DFT results

According to r2SCAN+rVV10 with HSE06 band edges, a vacant As site (Va_As) in AlSr3As3 in Cmce, #64 (on the 16g position, fractional coordinates 0.16, 0.2, 0.62) (remark: further charges may be stable) has an emission linewidth at 300 K for electron capture by the +2 charge state of 0.36 eV. At the r2SCAN with HSE06 band edges level, the interface between LaTc and a-Al2O3 (remark: a learned potential made the glass; doubtful) shows a p-type Schottky barrier height of 5.059 eV. According to r2SCAN, PdBiSbO6 in P-31c, #163 has a K/G of 2.29, a speed of longitudinal sound waves of 5.66 km/s, a sound velocity v_T (shear mode) of 2.97 km/s, a v_m of 3.33 km/s, a Debye temperature θ_D of 419 K and a lower limit of lattice thermal conductivity of 1.2 W/(m K). According to r2SCAN+rVV10, C10H12MnN2O6 in C2/c has a 46 component of the elastic stiffness tensor in Voigt notation of 0.6 GPa. At the HSE06 + spin-orbit coupling level, holes in orthorhombic GeS in Pnma shows a (S²σ/τ)_max at T = 300 K subject to abs(S) ≥ 100 μV/K of 8.7 ×10¹⁰ W/(m K² s). According to r2SCAN, Ca6Pd2Au in Immm has a Ca 3d PDOS at E_F (states/eV/Ca atom) of 0.50, a Pd 4d PDOS at E_F (states/eV/Pd atom) of 0.098 and an Au 5d PDOS at E_F (states/eV/Au atom) of 0.057. At the r2SCAN level, WZn3N4 in I-42m, #121 shows a K/G of 2.39, a speed of longitudinal sound waves of 5.83 km/s, a sound velocity v_T (shear mode) of 3.02 km/s, a v_m of 3.38 km/s, a Debye temperature θ_D of 438 K and a lower limit of lattice thermal conductivity of 1.3 W/(m K). At the PBEsol level, FeMoTi6 in I4/mmm, #139 (uniaxial [001] strain of +2.25%) shows an average volume per atom of 15.4 Å3/atom. According to r2SCAN+U, NbCeRa2O6 in C2/m, #12 has a local magnetic moment on Ce of 0.93 μB. At the r2SCAN+rVV10 level, La3CuSiSe7 in P63 shows a modulus of rigidity (G) of 31 GPa and a Young's modulus of elasticity of 80 GPa. According to r2SCAN+rVV10, a neutral S vacancy in SrPb2S3 in C2/m (S-rich) has a ΔE_f of 3.18 eV. According to r2SCAN with HSE06 band edges, N on O's site in Y2SiO5 in P21/c (site 4e at 0.29 0.07 0.34) has a ZPL position for electron capture by a center of charge 0 of 4.31 eV, a relaxation energy for electron capture in charge state 0 of 1.39 eV, an average phonon energy for electron capture in charge state 0 of 63 meV, a HR factor S, lower limit (e⁻ capture, charge state 0) of 22.0 and an emission maximum assuming radiative electron capture by a center of charge 0 of 2.93 eV. At the r2SCAN+rVV10 level, amorphous In37Sn36Zn27 oxide (remark: a learned potential made the glass) shows a ρ of 6.56 g cm⁻³. At the r2SCAN level, BaRhP2O8 in C2/m, #12 shows a magnetisation μ_0M of 0.072 T and a P(E_F) of -99 %. According to HISS, GaIr4Fe3 in P4/mmm, #123 has a DOS within ~0.2 eV of E_F of 0.179 states/eV per atom, a spin polarization near the Fermi level of -42.36 % and a max. atomic spin moment m_s of 3.739 μB. According to r2SCAN, CuPd3Zr8 in P4/mmm, #123 has an absorptive part of the interband relative permittivity at 3 eV of 13 and an absorptive part of the interband relative permittivity at 5 eV of 11. According to r2SCAN, Ag5PtNi3 in Imm2, #44 has an enthalpy of formation of 0.15 eV/atom. According to PBEsol, In2SbBi in I-42d, #122 has a lowest zone-center optical phonon frequency (negative if imaginary) of 25.85 cm⁻¹. At the r2SCAN+rVV10 level, Sr4CaS5 in I4/mmm (at 300 K) shows a lattice component of thermal conductivity (κ_l) of 8.9 W/(m K), a κ_L (isotopically pure) of 9.0 W/(m K), a lattice thermal conductivity of a polycrystal with 100 nm grains of 5.0 W/(m K), a lattice contribution to the thermal diffusivity of 6.0 mm²/s, a C_V per unit volume of 1.48 MJ/(m³ K) and a heat-capacity-weighted anharmonic phonon linewidth as a percentage of frequency of 1.2. According to r2SCAN, CoMn3Hf4 in P2/m, #10 has a net spin moment of 0.00 μB per atom. At the HSE06 level, AuSnSb in P3m1 (at 1.5 GPa) shows a DOS within ~0.2 eV of E_F of 0.374 states/eV per atom and a mean carrier speed at the Fermi energy of 12.91 10⁵ m/s. At the r2SCAN level, SnAu3Mg4 in R-3m, #166 shows a width of the photon-energy range with hyperbolic dispersion of 0.00 eV and an average interband ε₂ between 800 and 2500 nm of 53. At the r2SCAN+rVV10 level, Fm-3m Pt(111) on R-3m BaTiF6(11-20) (remark: this method failed a lab check: work of separation) shows an ideal work of separation of 0.427 J/m2. According to anisotropic Eliashberg theory in r2SCAN, Nb3Mg4Y in P4/mmm, #123 (spin-orbit: if heavy) has a T_c (anisotropic Eliashberg, r2SCAN, any SOC correction included) of 2.2 K.